Simulation summary

* Dy<sub>2</sub>IO<sub>2</sub> (No. 164): r2SCAN+rVV10 unit cell volume (5 atoms) 97.90 Å³
* BaCa<sub>2</sub>OP<sub>2</sub>Sr (No. 107): MS2 unit cell volume 342.7 Å³, number of formula units Z 2
* In<sub>2</sub>O<sub>6</sub>ScY (No. 146): SevenNet-0 (machine-learned potential) unit cell volume (hexagonal axes) 402.3 Å³, number of atoms in the cell 30
* AuGe<sub>2</sub>Zr (No. 129): DFT-PBEsol unit cell volume (Z = 2) 141.3 Å³
* As<sub>4</sub>Rh<sub>4</sub>SeTe<sub>3</sub> (No. 146): DFT-PBEsol unit cell volume (hexagonal axes) 680.4 Å³, number of formula units Z 3
* K2W4O13 (P6): DFT (r2SCAN) unit cell volume 826.5 Å³, number of atoms in the cell 57
* F<sub>2</sub>LuO<sub>2</sub>Y (No. 160): SevenNet-0 (machine-learned potential) unit cell volume (hexagonal axes, 18 atoms) 233.2 Å³
* Ta3Al2C3Si2 (R3m): DFT-PBEsol unit cell volume (hexagonal axes, Z = 3) 382.6 Å³, volume per atom 12.75 Å³